DFT results

At the r2SCAN meta-GGA level, monoclinic RhTe2 [No. 12] shows a states at the Fermi level per eV per atom of its element (Rh 4d) of 0.26, a states at the Fermi level per eV per atom of its element (Te 5s) of 0.026 and a states at the Fermi level per eV per atom of its element (Te 5p) of 0.14.
According to r2SCAN meta-GGA, cubic Pd3SnH [No. 221] has a volume of 13.4 Å³/atom.
According to B3LYP, tetragonal Zn2SnSe4 [No. 82] has a computed widest gap near the Fermi level of 2.028 eV and a computed gap between filled and empty levels of 2.028 eV.
At the r2SCAN meta-GGA level, monoclinic CsSi(P2O7)F [No. 4] (remark: signs depend on the cell's orientation) shows a Pockels coefficient (r41) of 0.07 pm/V and a Pockels coefficient (r52) of 0.05 pm/V.
At the r2SCAN+rVV10 level, orthorhombic La2SiP [No. 63] shows a plasma frequency of 2.28 eV, a rms Fermi velocity of 3.60 ×10⁵ m/s, a resistivity times mean free path of 35.0 ×10⁻¹⁶ Ω m², a lowest plasma frequency of 1.62 eV, a highest plasma frequency of 2.86 eV and a resistivity times mean free path along best axis of 22.5 ×10⁻¹⁶ Ω m².
At the r2SCAN meta-GGA level, PdSbS [Pca21] shows a states at the Fermi level per eV per atom of its element (Pd 4d) of 0.53, a states at the Fermi level per eV per atom of its element (Sb 5s) of 0.14, a states at the Fermi level per eV per atom of its element (Sb 5p) of 0.33 and a states at the Fermi level per eV per atom of its element (S 3p) of 0.46.
At the r2SCAN meta-GGA level, La11Cu4Si6 [C2/m] shows a mean Bader basin volume (La) of 26.0 Å³, a mean Bader basin volume (Cu) of 19.3 Å³ and a mean Bader basin volume (Si) of 32.3 Å³.
According to r2SCAN+rVV10, non-crystalline SiBOx (Si:B = 62:38) (remark: a learned potential made the glass) has a density of 2.091 g/cm³, a Young's modulus of 46.170 GPa, a mean coordination of the cations of 3.614, a mean bond length of 1.539 Å and a formation energy of -2.817 eV/atom.